DFT results

compound & symmetry & theory & result \\
\hline
Sc2MgCu2Au2Al & P-4m2 & r²SCAN & unscreened Drude plasma energy 4.98 eV; first (lowest) plasmon energy 12.94 eV; localized surface plasmon resonance quality factor −ε$_1$/ε$_2$ at 633 nm 0.75; fraction of incident sunlight absorbed by an opaque specimen 38 %; visible transmittance T$_{vis}$ at a film thickness of 10 nm 44 %; spectral width of the hyperbolic regime 0.00 eV \\
orthorhombic BaIr$_4$Ge$_6$ & Fmm2 & r²SCAN & unscreened Drude plasma energy 2.08 eV; smallest principal value of unscreened ħω_p 0.72 eV; first (lowest) plasmon energy 17.25 eV; fraction of incident sunlight absorbed by an opaque specimen 54 %; visible transmittance T$_{vis}$ at a film thickness of 10 nm 22 %; spectral width of the hyperbolic regime 0.00 eV \\